Simulation summary

crystal, space group, case, method, remark, result, lab value
rock-salt ScN, "Fm3̄m, no. 225", lattice fixed to that of HfN, DFT-PBEsol, -, average nearest-neighbour interatomic distance 2.248 Å; average of the 6 shortest interatomic distances from the Sc site 2.248 Å, -
ScS, "Fm3̄m, no. 225", lattice fixed to that of YS, DFT-PBEsol, -, average nearest-neighbour interatomic distance 2.729 Å; average of the 6 shortest interatomic distances from the Sc site 2.729 Å, -
bcc Nb, -, "+1.5% biaxial strain in (001), no Poisson relaxation", DFT-PBEsol, -, average nearest-neighbour interatomic distance 2.864 Å; shortest center-to-vertex distance in the Nb coordination polyhedron 2.864 Å; maximum distance from Nb to its first-shell neighbors 2.864 Å, -
fergusonite NbYO₄, "C2/c, no. 15", "(010) slab, slab thickness = 5.5 Å", DFT-PBEsol, -, average nearest-neighbour interatomic distance 1.904 Å; slab thickness d between the centres of the outermost atoms 4.623 Å; separation of the closest pair of atoms 1.841 Å, -
InAl2P3, Imm2, on the lattice of GaAl2P3, DFT-PBEsol, -, average nearest-neighbour interatomic distance 2.333 Å; average of the 4 shortest interatomic distances from the In site 2.474 Å, -
CdCl₂, "Pnnm, no. 58", lattice fixed to that of CaCl₂, DFT-PBEsol, -, average nearest-neighbour interatomic distance 2.672 Å, -
AuMg, "P4/nmm, no. 129", lattice fixed to that of TiAu, DFT-r2SCAN, -, average nearest-neighbour interatomic distance 2.650 Å; average of the 14 shortest interatomic distances from the Mg site 2.995 Å, -
SrKCO₃F, "P6̄m2, no. 187", "uniaxially strained by +1.5% along [0001], zero transverse strain", DFT-PBEsol, -, average nearest-neighbour interatomic distance 1.843 Å; shortest center-to-vertex distance in the O coordination polyhedron 1.298 Å; maximum distance from O to its first-shell neighbors 1.298 Å, -
B2 GaRu, "Pm3̄m, no. 221", "+2% biaxial strain in (110), no Poisson relaxation", DFT-PBEsol, -, average nearest-neighbour interatomic distance 2.606 Å; shortest center-to-vertex distance in the Ga coordination polyhedron 2.606 Å; maximum distance from Ga to its first-shell neighbors 2.641 Å, -
fcc Cu, -, "(111) slab, slab thickness = 8.3 Å", DFT-PBEsol, -, average nearest-neighbour interatomic distance 2.498 Å; slab thickness d between the centres of the outermost atoms 6.100 Å; separation of the closest pair of atoms 2.498 Å, -
GaInN₂, "P4̄m2, no. 115", "uniaxially strained by +2.4% along [001], zero transverse strain", DFT-PBEsol, -, average nearest-neighbour interatomic distance 2.030 Å; shortest center-to-vertex distance in the Ga coordination polyhedron 1.989 Å; maximum distance from Ga to its first-shell neighbors 1.989 Å, -
Al₂ScN₃, "I4̄m2, no. 119", "uniaxially strained by -1.5% along [110], zero transverse strain", DFT-PBEsol, -, average nearest-neighbour interatomic distance 1.932 Å; shortest center-to-vertex distance in the Al coordination polyhedron 1.907 Å; maximum distance from Al to its first-shell neighbors 1.910 Å, -
Be₂B, "Fm3̄m, no. 225", lattice fixed to that of Be₂C, DFT-PBEsol, -, average nearest-neighbour interatomic distance 1.866 Å; average of the 8 shortest interatomic distances from the B site 1.866 Å, -
BeLiBO₃, "P1̄, no. 2", "(010) slab, slab thickness = 4.0 Å", DFT-PBEsol, -, average nearest-neighbour interatomic distance 1.489 Å; slab thickness d between the centres of the outermost atoms 3.146 Å; separation of the closest pair of atoms 1.314 Å, -
Zn2SnGeO6, R3, "+2% uniaxial strain along [0001], other dimensions held", DFT (LDA), -, average nearest-neighbour interatomic distance 1.943 Å; shortest center-to-vertex distance in the O coordination polyhedron 1.879 Å; maximum distance from O to its first-shell neighbors 2.338 Å, -
Al₃Zr, "Pm3̄m, no. 221", lattice fixed to that of ZrIr₃, DFT-PBEsol, -, average nearest-neighbour interatomic distance 2.781 Å; average of the 12 shortest interatomic distances from the Al site 2.781 Å, -
MoHf₃N₄, "P6̄m2, no. 187", lattice fixed to that of Nb₃MoN₄, DFT-PBEsol, -, average nearest-neighbour interatomic distance 2.161 Å; average of the 6 shortest interatomic distances from the Hf site 2.200 Å, -
TaP, "P6̄m2, no. 187", "(112̄0) slab, slab thickness = 6.6 Å", DFT-PBEsol, -, average nearest-neighbour interatomic distance 2.458 Å; slab thickness d between the centres of the outermost atoms 5.062 Å; separation of the closest pair of atoms 2.435 Å, -
SnCdSe₂, "P4̄m2, no. 115", lattice fixed to that of CdZnSe₂, DFT-r2SCAN, -, average nearest-neighbour interatomic distance 2.512 Å; average of the 4 shortest interatomic distances from the Sn site 2.650 Å, -
V2CSi, R-3m, "(11-20) surface, 5.7 Å film", DFT-r2SCAN, -, average nearest-neighbour interatomic distance 2.092 Å; slab thickness d between the centres of the outermost atoms 4.485 Å; separation of the closest pair of atoms 1.955 Å, -
gamma-AlLiO₂, -, "(001) slab, slab thickness = 6.3 Å", DFT-PBEsol, -, average nearest-neighbour interatomic distance 1.740 Å; slab thickness d between the centres of the outermost atoms 4.914 Å; separation of the closest pair of atoms 1.672 Å, -
w-BN, "P6₃mc, no. 186", "(112̄0) slab, slab thickness = 12.7 Å", DFT-PBEsol, -, average nearest-neighbour interatomic distance 1.521 Å; slab thickness d between the centres of the outermost atoms 11.36 Å; separation of the closest pair of atoms 1.414 Å, -
AlIn₂As₃, "P3m1, no. 156", "(112̄0) slab, slab thickness = 4.2 Å", DFT-PBEsol, -, average nearest-neighbour interatomic distance 2.501 Å; slab thickness d between the centres of the outermost atoms 2.816 Å; separation of the closest pair of atoms 2.405 Å, -
MgAgBi, F-43m, on the lattice of MgAgSb, DFT-PBEsol, -, average nearest-neighbour interatomic distance 2.802 Å; average of the 4 shortest interatomic distances from the Bi site 2.802 Å, -
ZnCdO₂, "Pmc2₁, no. 26", "(010) slab, slab thickness = 18.2 Å", DFT-PBE, -, average nearest-neighbour interatomic distance 2.041 Å; slab thickness d between the centres of the outermost atoms 16.02 Å; separation of the closest pair of atoms 1.973 Å, -
cubic BaF2, Fm-3m, -, DFT-PBEsol, doubtful, average nearest-neighbour interatomic distance 2.655 Å; lattice parameter a 6.131 Å; average of the 8 shortest interatomic distances from the Ba site 2.655 Å, a = 6.2 Å (298 K)
InAgO₂, "P6₃/mmc, no. 194", lattice fixed to that of AgGaO₂, DFT-PBEsol, -, average nearest-neighbour interatomic distance 1.980 Å; average of the 6 shortest interatomic distances from the In site 2.065 Å, -
K₂Te₃, "Pnma, no. 62", sheared by +2.4% between the [010] and [001] axes, DFT-PBEsol, -, average nearest-neighbour interatomic distance 3.096 Å; shortest center-to-vertex distance in the K coordination polyhedron 3.459 Å; maximum distance from K to its first-shell neighbors 3.945 Å, -